First-principles data

Compound  Space group  Theory  Result
Ca2Cu4AuAs3  P-4m2, no. 115  DFT-r2SCAN  ωp 3.65 eV; root mean square (RMS) electron velocity on the Fermi surface 5.46 ×10⁵ m/s; ρ·λ 25.0 ×10⁻¹⁶ Ω m²; lowest plasma frequency ωp 2.32 eV; largest principal value of ωp 4.15 eV; product of resistivity and electron mean free path along the most favourable axis 20.8 ×10⁻¹⁶ Ω m²
Fe7PtN2  Fm-3m  DFT-r2SCAN  ωp 2.69 eV; root mean square (RMS) electron velocity on the Fermi surface 2.77 ×10⁵ m/s; ρ·λ 24.5 ×10⁻¹⁶ Ω m²; current spin polarization 60 %
Rh2CrGe  I4/mmm, no. 139  DFT-r2SCAN  ωp 2.47 eV; root mean square (RMS) electron velocity on the Fermi surface 2.89 ×10⁵ m/s; ρ·λ 26.8 ×10⁻¹⁶ Ω m²; lowest plasma frequency ωp 2.05 eV; largest principal value of ωp 3.15 eV; product of resistivity and electron mean free path along the most favourable axis 19.5 ×10⁻¹⁶ Ω m²
Ni6ZnB3  Cmc2_1, no. 36  DFT-r2SCAN  ωp 2.61 eV; root mean square (RMS) electron velocity on the Fermi surface 2.63 ×10⁵ m/s; ρ·λ 20.3 ×10⁻¹⁶ Ω m²; lowest plasma frequency ωp 1.94 eV; largest principal value of ωp 2.93 eV; product of resistivity and electron mean free path along the most favourable axis 16.7 ×10⁻¹⁶ Ω m²
Sc2Ir  Fd-3m, no. 227  DFT-r2SCAN  ωp 1.43 eV; root mean square (RMS) electron velocity on the Fermi surface 1.15 ×10⁵ m/s; ρ·λ 30.1 ×10⁻¹⁶ Ω m²
Y3Si2  Immm, no. 71  DFT-r2SCAN  ωp 2.40 eV; root mean square (RMS) electron velocity on the Fermi surface 2.95 ×10⁵ m/s; ρ·λ 27.8 ×10⁻¹⁶ Ω m²; lowest plasma frequency ωp 1.84 eV; largest principal value of ωp 2.77 eV; product of resistivity and electron mean free path along the most favourable axis 23.6 ×10⁻¹⁶ Ω m²
LaCuAlGe2  I-4m2  DFT-r2SCAN  ωp 4.65 eV; root mean square (RMS) electron velocity on the Fermi surface 6.23 ×10⁵ m/s; ρ·λ 15.8 ×10⁻¹⁶ Ω m²; lowest plasma frequency ωp 3.82 eV; largest principal value of ωp 5.96 eV; product of resistivity and electron mean free path along the most favourable axis 10.7 ×10⁻¹⁶ Ω m²
VCo2Pt6  Fmmm, no. 69  DFT-r2SCAN  ωp 5.22 eV; root mean square (RMS) electron velocity on the Fermi surface 5.05 ×10⁵ m/s; ρ·λ 10.6 ×10⁻¹⁶ Ω m²; lowest plasma frequency ωp 3.75 eV; largest principal value of ωp 5.83 eV; product of resistivity and electron mean free path along the most favourable axis 8.57 ×10⁻¹⁶ Ω m²
LaPdSn5  P4/mmm, no. 123  DFT-r2SCAN  ωp 5.14 eV; root mean square (RMS) electron velocity on the Fermi surface 7.38 ×10⁵ m/s; ρ·λ 14.9 ×10⁻¹⁶ Ω m²; lowest plasma frequency ωp 5.02 eV; largest principal value of ωp 5.19 eV; product of resistivity and electron mean free path along the most favourable axis 14.3 ×10⁻¹⁶ Ω m²
Ti2Cu2Zn  Cmmm, no. 65  DFT-r2SCAN  ωp 4.69 eV; root mean square (RMS) electron velocity on the Fermi surface 4.31 ×10⁵ m/s; ρ·λ 9.91 ×10⁻¹⁶ Ω m²; lowest plasma frequency ωp 2.81 eV; largest principal value of ωp 6.54 eV; product of resistivity and electron mean free path along the most favourable axis 5.45 ×10⁻¹⁶ Ω m²
Cu6FeTiSe8  P-42m, no. 111  DFT-r2SCAN  ωp 1.27 eV; root mean square (RMS) electron velocity on the Fermi surface 1.81 ×10⁵ m/s; ρ·λ 59.9 ×10⁻¹⁶ Ω m²; lowest plasma frequency ωp 1.10 eV; largest principal value of ωp 1.35 eV; product of resistivity and electron mean free path along the most favourable axis 53.5 ×10⁻¹⁶ Ω m²
Ba6Sr5Mg  Immm, no. 71  DFT-r2SCAN  ωp 1.45 eV; root mean square (RMS) electron velocity on the Fermi surface 2.66 ×10⁵ m/s; ρ·λ 67.4 ×10⁻¹⁶ Ω m²; lowest plasma frequency ωp 1.05 eV; largest principal value of ωp 1.86 eV; product of resistivity and electron mean free path along the most favourable axis 43.3 ×10⁻¹⁶ Ω m²
RbHgSnTe3  Cmcm, no. 63  r2SCAN+rVV10  ωp 2.18 eV; root mean square (RMS) electron velocity on the Fermi surface 3.89 ×10⁵ m/s; ρ·λ 43.3 ×10⁻¹⁶ Ω m²; lowest plasma frequency ωp 1.39 eV; largest principal value of ωp 2.52 eV; product of resistivity and electron mean free path along the most favourable axis 32.0 ×10⁻¹⁶ Ω m²
V5Al  Cmmm, no. 65  DFT-r2SCAN  ωp 2.70 eV; root mean square (RMS) electron velocity on the Fermi surface 2.26 ×10⁵ m/s; ρ·λ 16.4 ×10⁻¹⁶ Ω m²; lowest plasma frequency ωp 1.65 eV; largest principal value of ωp 3.79 eV; product of resistivity and electron mean free path along the most favourable axis 8.51 ×10⁻¹⁶ Ω m²
NbAu8  I4/mmm, no. 139  DFT-r2SCAN  ωp 5.27 eV; root mean square (RMS) electron velocity on the Fermi surface 6.75 ×10⁵ m/s; ρ·λ 12.9 ×10⁻¹⁶ Ω m²; lowest plasma frequency ωp 4.82 eV; largest principal value of ωp 6.07 eV; product of resistivity and electron mean free path along the most favourable axis 9.41 ×10⁻¹⁶ Ω m²
ScCrB4  Pbam, no. 55  DFT-r2SCAN  ωp 0.78 eV; root mean square (RMS) electron velocity on the Fermi surface 2.35 ×10⁵ m/s; ρ·λ 195 ×10⁻¹⁶ Ω m²; lowest plasma frequency ωp 0.67 eV; largest principal value of ωp 0.85 eV; product of resistivity and electron mean free path along the most favourable axis 162 ×10⁻¹⁶ Ω m²